First-principles data

Cs₂CdF₅ [P4/mmm] | r2SCAN | σ_abs/V for a small spherical nanoparticle in water at λ = 400–700 nm: 15 μm²/μm³ | σ_abs/V for a small spherical nanoparticle in water at λ = 700–1350 nm: 3.4 μm²/μm³
TiMnPt₆ [P4/mmm] | r2SCAN | σ_abs/V for a small spherical nanoparticle in water at λ = 400–700 nm: 8.3 μm²/μm³ | σ_abs/V for a small spherical nanoparticle in water at λ = 700–1350 nm: 2.9 μm²/μm³
SbAs₂ [C2/m] | r²SCAN+rVV10 | σ_abs/V for a small spherical nanoparticle in water at λ = 400–700 nm: 9.8 μm²/μm³ | σ_abs/V for a small spherical nanoparticle in water at λ = 700–1350 nm: 6.2 μm²/μm³
TbHg₃ [P6₃/mmc] | r2SCAN | σ_abs/V for a small spherical nanoparticle in water at λ = 400–700 nm: 20 μm²/μm³ | σ_abs/V for a small spherical nanoparticle in water at λ = 700–1350 nm: 3.3 μm²/μm³